First-principles data

With DFT-PBEsol, we obtain for Zr2ZnAl (space group I4/mmm, #139) a lowest optical phonon at the zone centre (negative if imaginary) of 145.6 cm⁻¹. With DFT-r2SCAN, we obtain for Zr2Pd (space group I4/mcm) a resistivity times mean free path along worst axis of 18.4 ×10⁻¹⁶ Ω m². With DFT-r2SCAN, we obtain for Y2AgS (space group Cmcm, #63) a states at the Fermi level of 0.50 per eV per atom. Calculations on MnPd5As (space group P4/mmm) with DFT-r2SCAN yield a formation energy of -0.4 eV per atom. Calculations on rock-salt KI (100)/trigonal SrZn2P2 (0001) with r2SCAN+rVV10 with HSE06 band edges yield a valence offset (film less substrate) of -1.94 eV and a conduction offset (film less substrate) of 1.32 eV. With WC, we obtain for Sc3AlN4 (space group Pm-3m) (at 2 GPa) a computed smallest direct gap of 0.314 eV. With r2SCAN+rVV10, we obtain for hole self-trapping in wurtzite AlSb (remark: no self-trapped carrier was found) a trapping energy of 0.00 eV. With HSE06 + SOC, we obtain for mobile holes (h⁺) in Ba4Bi2O (space group I4mm, #107) a Seebeck coefficient at 900 K (doping 1e+18 per cm³) of 194 μV/K, a Seebeck coefficient at 900 K (doping 1e+19 per cm³) of 280 μV/K and a Seebeck coefficient at 900 K (doping 1e+20 per cm³) of 120 μV/K. With DFT-PBEsol, we obtain for InB3N3As (space group R3m) a lowest optical phonon at the zone centre (negative if imaginary) of 65.76 cm⁻¹. With DFT-r2SCAN, we obtain for SmCH (space group C2/m, #12) a states at the Fermi level of 0.21 per eV per atom. Calculations on NaCaBeF5 (space group C2/c, #15) with r2SCAN shifted to the HSE06 gap yield an onset of direct absorption at 1 per μm of 9.00 eV, a computed onset above band gap of 0.13 eV, an onset of direct absorption at 10 per μm of 10.02 eV, a direct absorption at 589 nm of 0.00 per μm and an efficiency of an ideal solar cell 0.5 μm thick by direct absorption of 0.0 %. With HSE06+D3, we obtain for InGaN2 (space group I-42d, #122) (remark: with a line 72% as strong at 522 cm⁻¹) a frequency of the strongest Raman line in HSE06 of 618 cm⁻¹. Calculations on the ScNiRu (011) surface (space group Imma, #74) (Sc-terminated, with Ru beneath) with DFT-r2SCAN yield a work function of 3.7 eV. Calculations on Ba3Al2Ge2 (space group C2/m, #12) with DFT-r2SCAN yield a nearest neighbours (Al–Ge) of 2.56 Å, a nearest neighbours (Ba–Ge) of 3.35 Å and a nearest neighbours (Ba–Al) of 3.49 Å. With DFT-HSE06, we obtain for Pb2Sn2HgS5 (space group Cm, #8) (Cm ordered phase, 50% dissimilar pairs) a computed band gap of 1.1 eV. Calculations on Rb2PtSnSe4 (space group I4/mcm) with r2SCAN+rVV10 yield a formation energy of -0.9 eV per atom. With r2SCAN+U, we obtain for Co2P3O10 (space group P-1, #2) an energy above hull of 52 meV/atom and a density of 2.73 g/cm³. With DFT-r2SCAN, we obtain for the Sr2Bi2O7 (001) surface (space group Imma, #74) (terminated by a half-occupied layer of O, with a half-occupied layer of Sr2Bi2, a half-occupied layer of O and O beneath) a tensile surface stress averaged over directions of 0.1 N/m. With DFT (LDA), we obtain for CoCuO3 (space group R-3, #148) a density of states within about 0.4 eV of the Fermi level of 0.848 states/eV per atom. Calculations on La6ZnSb2 (space group P-62m, #189) with r2SCAN+rVV10 yield an elastic constant (C11) of 73.0 GPa, an elastic constant (C12) of 33.0 GPa, an elastic constant (C13) of 33.4 GPa, an elastic constant (C33) of 74.0 GPa and an elastic constant (C44) of 29.6 GPa. With DFT-r2SCAN, we obtain for Rh6ZnP4 (space group P-6m2) an interband ε2 (3 eV) of 17 and an interband ε2 (5 eV) of 11. Calculations on CuP10 (space group P-1, #2) with r2SCAN + SOC (remark: The undoped crystal's own electrons and holes change the coefficient by 10 μV/K or more up to 10¹⁸ per cm³ at 900 K, and the second set's often at heavier doping and lower temperature too. Those values hang on the gap, and on giving electrons and holes the same relaxation time. r2SCAN usually makes a gap too narrow. HSE06 gives these bands a gap of 1.67 eV) yield a undoped Seebeck coefficient with scattering by density of states (600 K) of -580 μV/K and a undoped Seebeck coefficient with scattering by density of states (900 K) of -288 μV/K. With DFT-HSE06, we obtain for a Mg self-interstitial in Mg2TeSe (space group Cm, #8) (remark: further charges may be stable) a transition level above valence band (+2/+1) of 2.32 eV and a transition level below conduction band (+2/+1) of 0.69 eV. With DFT-r2SCAN, we obtain for La2PtCu2 (space group C2/m, #12) an electrons per atom (filled shells, La 5d) of 2.2, a band centre from the Fermi level (filled shells, La 5d) of -2.31 eV, an electrons per atom (filled shells, La 4f) of 0.2, a band centre from the Fermi level (filled shells, La 4f) of -2.22 eV, an electrons per atom (filled shells, Pt 5d) of 9.0 and a band centre from the Fermi level (filled shells, Pt 5d) of -3.58 eV.